Crystal & Symmetry & Case & Theory & Remark & Result \\
\hline
tetragonal ordered BeSe₀.₅S₀.₅ & I4̄2d & beryllium interstitial (Beᵢ) & r²SCAN with HSE06 band edges & further charges may be stable & PL FWHM (300 K, hole capture, initial charge 0) 0.57 eV \\
triclinic BaAg₂SiSeS₃ & P1 & - & r²SCAN + SOC & - & undoped Seebeck coefficient at 600 K in the density-of-states scattering model -599 μV/K; undoped Seebeck coefficient at 900 K in the density-of-states scattering model -387 μV/K \\
tetragonal Ta₃W₂Au₄ & I4/mmm & - & r2SCAN & - & modulus of elasticity in shear 63 GPa; Young's modulus (Y) 171 GPa \\
rhombohedral BiInSe₃ & R3m & selenium interstitial (Seᵢ) & r²SCAN+rVV10 with HSE06 band edges & further charges may be stable & trap level Et − Ev (2−/0) 1.19 eV; trap depth Ec − Et (2−/0) 0.03 eV \\